{"formula": "rhombohedral sodium cyanate", "sg": "R3m", "xc": "r²SCAN+rVV10", "unit cell volume (hexagonal axes) [Å³]": 162.8, "number of atoms in the cell": 12}
{"formula": "monoclinic HfN2SeZr", "sg": "C2/m", "xc": "HSE06", "unit cell volume (Z = 4) [Å³]": 301.2}